WSiC2 [No. 115] / PET-OMAD-S (machine-learned potential) / B_0: 233 GPa
Y(BF4)F2 [No. 82] / r²SCAN / density ρ: 3.29 g/cm^3 / cohesive energy per atom: 5.69 eV per atom
As8O4 [No. 121] / r²SCAN / E_f: -0.5 eV per atom
Ca2InS2I3 [No. 12] / r2SCAN+rVV10 / magnetization M: 0.0 μB per atom
RaAg2GeSe4 [No. 23] / r2SCAN+rVV10 / magnetization M: 0.0 μB per atom
SmAgS2 [No. 166] / vdW-DF-cx / E_f: -1.3 eV per atom
wurtzite ZnS [No. 186], +1% equibiaxial strain in (0001) / Stillinger-Weber (force field) / E(ε) − E(0): 1.129 meV/atom / mean in-plane stress σ_∥ (positive = tensile): 0.910 GPa
Ni5O6 [No. 12] / r2SCAN+U / density ρ: 6.12 g/cm^3
TaNbP2 [No. 44], +2% biaxial strain parallel to (001), zero out-of-plane strain / PBE / mean distance to the closest neighbouring atom: 2.565 Å / shortest Ta–neighbor distance in the first coordination shell: 2.565 Å / longest Ta bond length in the first coordination shell: 2.585 Å
Lu2InGa3O9 [No. 185] / r²SCAN / CBM effective mass: 0.32 m₀
SrCu2GeAs [No. 107] / PBEsol with the coupling to phonons / Sommerfeld constant γ: 3.65 mJ/(mol K²)
CdZnGeS4 [No. 82] / HSE06 / magnetization M: 0.0 μB per atom